{"compound": "ZrGeTe", "space_group": "P4/nmm", "method": "r²SCAN", "phonon cutoff energy [meV]": 31}
{"compound": "1T-PtS2", "space_group": "P-3m1", "system": "mobile electrons", "method": "PBEsol on HSE06 bands + SOC", "remark": "The power factor isn't converged with the carriers' mesh of wavevectors", "phonon cutoff energy [meV]": 44}
{"compound": "A15 Nb3Pt", "space_group": "Pm-3n", "method": "PBEsol + SOC", "phonon cutoff energy [meV]": 36}
{"compound": "Ti4GeN3", "space_group": "P63/mmc", "method": "r²SCAN", "phonon cutoff energy [meV]": 74}
{"compound": "HfCo2Si2", "space_group": "I4/mmm", "method": "PBEsol + SOC", "phonon cutoff energy [meV]": 66}
{"compound": "Ta3Ga2", "space_group": "P4/mbm", "method": "r²SCAN", "phonon cutoff energy [meV]": 39}
{"compound": "Ba4PtGa3", "space_group": "Pmm2", "method": "PBEsol + SOC", "phonon cutoff energy [meV]": 25}
{"compound": "YNi4Al", "space_group": "Cmmm", "method": "r²SCAN", "phonon cutoff energy [meV]": 51}
{"compound": "Sr2MgAu4Al3", "space_group": "P-4m2", "method": "PBEsol + SOC", "phonon cutoff energy [meV]": 36}